First-principles data

r2SCAN predicts that Al4Mn2Sc (I4/mmm) has an average partial charge on scandium by Bader partitioning of 1.41 e, an average partial charge on manganese by Bader partitioning of -0.39 e and an average partial charge on aluminum by Bader partitioning of -0.16 e.